Compound & Symmetry & System & Theory & Result \\
\hline
TiV$_{2}$S$_{3}$Se$_{3}$ & P3m1 & - & rVV10 & D(E) averaged from about 0.2 eV below to about 0.2 eV above E$_{F}$ 0.476 states/eV per atom; spin polarization near the Fermi level 36.01 %; Hill-averaged shear modulus G$_{H}$ 24.09 GPa; Young's modulus (Voigt–Reuss–Hill average) 59.64 GPa; elastic constant C$_{11}$ 104.7 GPa; elastic constant C$_{12}$ 19.63 GPa \\
AgInSe$_{2}$ & R$\bar{3}$m & in the unit cell of AgBiSe$_{2}$ & r²SCAN & D(E) averaged from about 0.2 eV below to about 0.2 eV above E$_{F}$ 0.192 states/eV per atom; average band velocity magnitude at E$_{F}$ 3.195 10⁵ m/s \\
ZrAu$_{3}$ & Pmmn & (100)-oriented surface, 12.0-Å-thick slab & r²SCAN & D(E) averaged from about 0.2 eV below to about 0.2 eV above E$_{F}$ 0.583 states/eV per atom \\
NbIr & P4/mmm & -2% strain applied along the [001] axis & GW (G0W0 from PBEsol) & D(E) averaged from about 0.2 eV below to about 0.2 eV above E$_{F}$ 0.778 states/eV per atom; average band velocity magnitude at E$_{F}$ 6.310 10⁵ m/s \\
LaPt4Pd & F-43m & - & GGA-PBEsol & D(E) averaged from about 0.2 eV below to about 0.2 eV above E$_{F}$ 0.563 states/eV per atom; Hill-averaged shear modulus G$_{H}$ 75.54 GPa; Young's modulus (Voigt–Reuss–Hill average) 200.1 GPa; elastic constant C$_{11}$ 273.3 GPa; elastic constant C$_{12}$ 148.5 GPa; elastic constant C$_{44}$ 85.80 GPa \\
Pd$_{2}$CuSn & I4/mmm & - & TM & D(E) averaged from about 0.2 eV below to about 0.2 eV above E$_{F}$ 0.412 states/eV per atom; average band velocity magnitude at E$_{F}$ 7.232 10⁵ m/s \\
Mo2IrSi3 & P4/mmm & +2% biaxial strain in the (110) plane & HSE03 & D(E) averaged from about 0.2 eV below to about 0.2 eV above E$_{F}$ 0.545 states/eV per atom; energy relative to the unstrained structure 9.210 meV per atom; mean in-plane stress σ$_{∥}$ (positive = tensile) 5.240 GPa \\
HfAuAg & I4mm & - & PBEsol+SOC & D(E) averaged from about 0.2 eV below to about 0.2 eV above E$_{F}$ 0.508 states/eV per atom \\
Ni$_{3}$GaTe$_{2}$ & - & 2D sheet, bilayer, one layer rotated by 180°, Te directly above Te & rMS-RPBEl & D(E) averaged from about 0.2 eV below to about 0.2 eV above E$_{F}$ 0.589 states/eV per atom \\
ZrTiSn & P$\bar{6}$2m & - & r2SCAN+SOC & D(E) averaged from about 0.2 eV below to about 0.2 eV above E$_{F}$ 0.614 states/eV per atom \\
WPtAu & P4/nmm & (110)-oriented surface, 9.8-Å-thick slab & HSE & D(E) averaged from about 0.2 eV below to about 0.2 eV above E$_{F}$ 0.406 states/eV per atom \\
Ta$_{3}$W$_{2}$Si$_{3}$ & Imm2 & - & r²SCAN & D(E) averaged from about 0.2 eV below to about 0.2 eV above E$_{F}$ 0.388 states/eV per atom \\
Ru$_{5}$Ge & Cmmm & +3% shear, axes [001] and [100] & optPBE-vdW & D(E) averaged from about 0.2 eV below to about 0.2 eV above E$_{F}$ 1.105 states/eV per atom \\
Hf$_{6}$CoPd$_{2}$ & Amm2 & (010)-oriented surface, 6.9-Å-thick slab & GGA-PBEsol & D(E) averaged from about 0.2 eV below to about 0.2 eV above E$_{F}$ 1.052 states/eV per atom \\
NiAs-type ScTe & - & -1% strain applied along the [1$\bar{1}$00] axis & AM05 & D(E) averaged from about 0.2 eV below to about 0.2 eV above E$_{F}$ 0.834 states/eV per atom; average band velocity magnitude at E$_{F}$ 3.014 10⁵ m/s \\
VCu$_{3}$ & Pm$\bar{3}$m & - & PBEsol+SOC & D(E) averaged from about 0.2 eV below to about 0.2 eV above E$_{F}$ 0.659 states/eV per atom; largest single-site spin moment (m$_{max}$) 2.090 μ_B; maximum on-site orbital magnetic moment (absolute value) 0.012 μ_B \\